| crystal | symmetry | case | method | remark | result |
|---|---|---|---|---|---|
| dicalcium nitride | R-3m, #166 | - | r2SCAN+D4 | - | ΔEf -0.90 eV/atom |
| Mg₂La₂Sb₃ | C2/m, #12 | - | r2SCAN+rVV10 | - | 5p orbital population per Sb atom (occupied states) 4.2; occupied Sb 5p band center relative to the Fermi level -2.94 eV |
| Ga₄NiTb | Cmcm, #63 | - | r2SCAN | - | 5d orbital population per Tb atom (occupied states) 2.3; occupied Tb 5d band center relative to the Fermi level -2.94 eV; 3d orbital population per Ni atom (occupied states) 8.9; occupied Ni 3d band center relative to the Fermi level -2.42 eV; 4s orbital population per Ga atom (occupied states) 1.1; occupied Ga 4s band center relative to the Fermi level -6.65 eV |
| Y3Sb2As | I4/mmm | - | r2SCAN+rVV10 | - | average Bader charge of Y 1.76 e; average Bader charge of Sb -1.72 e; average Bader charge of As -1.86 e |
| Ga₄ScN₅ | I-4m2, #119 | - | r2SCAN | - | volume 12.0 Å³/atom |
| Al₄GaFe₁₅ | P4/mmm, #123 | - | r2SCAN | - | iron 3d density of states at the Fermi energy per eV per iron atom 0.37; gallium 4s density of states at the Fermi energy per eV per gallium atom 0.023; gallium 4p density of states at the Fermi energy per eV per gallium atom 0.27; aluminum 3p density of states at the Fermi energy per eV per aluminum atom 0.27 |
| Sn₄MnNb | P6₂22, #180 | - | r2SCAN | - | m(Nb) -0.07 μ_B; m(Mn) 3.72 μ_B |
| Ga₃AgMg₄ | Pmma, #51 | - | r2SCAN | - | color coordinate L* 91; CIELAB a* 3; b* 5; C* (CIELAB color) 6 |
| sodium tin bromide | Cmc2₁, #36 | - | r2SCAN+rVV10 | - | CB effective mass mn* within the layers 0.48 m_0; electron effective mass for density of states calculations 1.6 m_0; Nc at 300 K 5e+19 per cm³; energy of the next conduction band above the lowest one 0.00 eV; effective mass of holes 1.7 m_0; hole mass mh along the layers 1.2 m_0 |
| NpCs₂Br₄F₂ | C2/m, #12 | - | r2SCAN+U | - | abs(m_spin) on Np (SOC) 2.40 μ_B; total spin magnetic moment with spin-orbit coupling 2.87 μB per formula unit |
| NiSrSi | P2₁3, #198 | - | r2SCAN | - | average Bader charge of Sr 1.33 e; average Bader charge of Ni -0.95 e; average Bader charge of Si -0.39 e |
| Fm-3m TiN(100) on Cmc21 Al4CO4(010) | - | - | r2SCAN+rVV10 | - | shortest interfacial contact distance 2.00 Å; interfacial dipole -1.50 eV |
| Ga₈Mo₃ | C2/m, #12 | - | r2SCAN | - | interband contribution to ε2 at 3 eV 22; interband contribution to ε2 at 5 eV 21 |
| Th2U2N7 | Fd-3m | - | r2SCAN | - | reflectivity at 450 nm 38 %; reflectivity at 550 nm 31 %; reflectivity at 633 nm 27 %; reflectivity at 650 nm 26 % |
| PdNi₈Co₂ | C2/m, #12 | - | r2SCAN | - | ρλ product along the least favorable axis 9.03 ×10⁻¹⁶ Ω m²; degree of transport spin polarisation 58 % |
| YRhPt2 | P4/mmm | - | HISS | - | near-Fermi-level density of states (DOS, window half-width ≈ 0.4 eV) 0.640 states/eV per atom |
| Bi12In20PoSe47 | P1 | - | HSEsol | - | calculated E_gap 1.68 eV |
| neodymium diselenide | P2₁/c, #14 | - | r2SCAN and r2SCAN+rVV10 | - | ε∞ 12.7; ε_ion 19.3; refractive index 3.57; birefringence 1.167; R (below Eg) 0.316; electronic polarizability volume 14.1 Å³ per formula unit |
| W₅As₄ | I4/m, #87 | - | r2SCAN | metallic, and in good metals electrons carry most of the heat | ratio of bulk to shear moduli (K/G) 1.84; longitudinal sound velocity 4.88 km/s; shear-wave speed cs 2.74 km/s; mean sound velocity vm 3.05 km/s; Debye characteristic temperature 354 K; minimum lattice thermal conductivity 0.87 W/(m K) |
| Au₂BaSiSe₃S | P1, #1 | - | r2SCAN and r2SCAN+rVV10 | signs depend on the cell's orientation | electro-optical coefficient r63 0.39 pm/V; electro-optical coefficient r32 -0.37 pm/V; electro-optical coefficient r13 0.37 pm/V; electro-optical coefficient r42 -0.34 pm/V; electro-optical coefficient r51 -0.34 pm/V; electro-optical coefficient r33 0.32 pm/V |
| Ni₀.₂₅₄Ir₀.₇₄₆ | Fm-3m, #225 | random solid solution | r2SCAN | - | volume 13.4 Å³/atom |
| IrNi₄Ca | Cmmm, #65 | - | r2SCAN | - | calcium 3d density of states at the Fermi energy per eV per calcium atom 0.14; nickel 3d density of states at the Fermi energy per eV per nickel atom 0.97; iridium 5d density of states at the Fermi energy per eV per iridium atom 1.29 |
| magnesium cyanamide | P6₃/mmc, #194 | - | r2SCAN | - | CBM effective mass 0.75 m_0 |
| Sc₂MnNa₃Se₆ | C2/m, #12 | - | HSE06 | - | calculated Eg (direct) 0.27 eV |
| Ru₂Te₃ | R-3, #148 | - | r2SCAN | - | volume 22.8 Å³/atom |
| Pt₃Sn/6H-SiC(0001) metal-semiconductor junction | - | - | r2SCAN with HSE06 band edges | this method failed its lab check | electron injection barrier 1.52 eV; hole injection barrier 1.39 eV |
| cubic GeTe(110)/tetragonal ZrSiO₄(100) | - | - | r2SCAN+rVV10 with HSE06 band edges | - | ΔEv (GeTe relative to ZrSiO₄) 4.52 eV; ΔEc (GeTe relative to ZrSiO₄) -1.69 eV |
| GaCrAg₂F₈ | Cmmm, #65 | - | LDA | doubtful: it includes the strain energy of another functional's geometry | ΔEf -2.11 eV/atom |
| PuNp₂Na₃S₆ | C2/m, #12 | - | HSE06 | - | calculated E_gap 1.31 eV |
| GaNa₂KO₃ | Pnma, #62 | at 300 K | r2SCAN | - | third-order force as a percentage of the second-order force for classical thermal displacements 21; percent of heat-carrying phonon scattering due to four-phonon processes 20; percentage of lattice thermal conductivity from wave-like tunnelling 36 |
| HfTiCSe | R3m | - | r2SCAN | - | density of states at the Fermi energy 0.14 per eV per atom |
| bismuth dioxide | Pmc2₁, #26 | - | r2SCAN | - | electron effective mass along a 0.61 m_0; me* along c 1.6 m_0; me*[010] 11 m_0 |